r2SCAN, harmonic run on hexagonal LuO3H3 finished: softest optical mode frequency at the Γ point (r2SCAN, negative for an unstable mode) = 112 cm-1, r2SCAN maximum zone-center phonon frequency without the nonanalytic correction = 3798 cm-1, minimum r2SCAN phonon frequency at cell-doubling zone-boundary points (negative if imaginary) = 48 cm-1, phonon ω_min (r2SCAN, negative if imaginary, else 0) = 0 cm-1, upper limit of the r2SCAN phonon spectrum = 3802 cm-1, mode-averaged phonon frequency ω_avg from the r2SCAN meta-GGA = 893 cm-1
r2SCAN, harmonic run on tetragonal YLiO2 (space group I4_1/amd) finished: softest optical mode frequency at the Γ point (r2SCAN, negative for an unstable mode) = -56 cm-1, r2SCAN maximum zone-center phonon frequency without the nonanalytic correction = 511 cm-1, minimum r2SCAN phonon frequency at cell-doubling zone-boundary points (negative if imaginary) = -70 cm-1, phonon ω_min (r2SCAN, negative if imaginary, else 0) = -80 cm-1, upper limit of the r2SCAN phonon spectrum = 697 cm-1
r2SCAN, harmonic run on half-Heusler CdLiP finished: softest optical mode frequency at the Γ point (r2SCAN, negative for an unstable mode) = 207 cm-1, r2SCAN maximum zone-center phonon frequency without the nonanalytic correction = 292 cm-1, minimum r2SCAN phonon frequency at cell-doubling zone-boundary points (negative if imaginary) = 68 cm-1, phonon ω_min (r2SCAN, negative if imaginary, else 0) = 0 cm-1, largest phonon wavenumber at the r2SCAN level = 352 cm-1, mode-averaged phonon frequency ω_avg from the r2SCAN meta-GGA = 211 cm-1
r2SCAN, harmonic run on NaLaSe2 (space group R-3m), element: Na finished: softest optical mode frequency at the Γ point (r2SCAN, negative for an unstable mode) = 106 cm-1, r2SCAN maximum zone-center phonon frequency without the nonanalytic correction = 181 cm-1, minimum r2SCAN phonon frequency at cell-doubling zone-boundary points (negative if imaginary) = 34 cm-1, phonon ω_min (r2SCAN, negative if imaginary, else 0) = 0 cm-1, upper limit of the r2SCAN phonon spectrum = 213 cm-1, mode-averaged phonon frequency ω_avg from the r2SCAN meta-GGA = 119 cm-1
r2SCAN, harmonic run on ZnCa2Li (space group Fm-3m) finished: softest optical mode frequency at the Γ point (r2SCAN, negative for an unstable mode) = 97 cm-1, r2SCAN maximum zone-center phonon frequency without the nonanalytic correction = 275 cm-1, minimum r2SCAN phonon frequency at cell-doubling zone-boundary points (negative if imaginary) = 63 cm-1, phonon ω_min (r2SCAN, negative if imaginary, else 0) = 0 cm-1, upper limit of the r2SCAN phonon spectrum = 281 cm-1, mode-averaged phonon frequency ω_avg from the r2SCAN meta-GGA = 146 cm-1
r2SCAN, harmonic run on Be2NbN3 (space group C2/c) finished: softest optical mode frequency at the Γ point (r2SCAN, negative for an unstable mode) = -192 cm-1, r2SCAN maximum zone-center phonon frequency without the nonanalytic correction = 835 cm-1, minimum r2SCAN phonon frequency at cell-doubling zone-boundary points (negative if imaginary) = -188 cm-1, phonon ω_min (r2SCAN, negative if imaginary, else 0) = -192 cm-1, upper limit of the r2SCAN phonon spectrum = 1004 cm-1
r2SCAN+rVV10, harmonic run on Cs2TeI4Br2 (space group I4/mmm) finished: softest optical mode frequency at the Γ point (r2SCAN, negative for an unstable mode) = -11 cm-1, r2SCAN maximum zone-center phonon frequency without the nonanalytic correction = 182 cm-1, minimum r2SCAN phonon frequency at cell-doubling zone-boundary points (negative if imaginary) = 18 cm-1, phonon ω_min (r2SCAN, negative if imaginary, else 0) = -11 cm-1, upper limit of the r2SCAN phonon spectrum = 208 cm-1
r2SCAN, harmonic run on Ti11Li4B6O12 (space group P321) finished: softest optical mode frequency at the Γ point (r2SCAN, negative for an unstable mode) = 117 cm-1, r2SCAN maximum zone-center phonon frequency without the nonanalytic correction = 1052 cm-1, minimum r2SCAN phonon frequency at cell-doubling zone-boundary points (negative if imaginary) = 64 cm-1, phonon ω_min (r2SCAN, negative if imaginary, else 0) = 0 cm-1, upper limit of the r2SCAN phonon spectrum = 1052 cm-1, mode-averaged phonon frequency ω_avg from the r2SCAN meta-GGA = 437 cm-1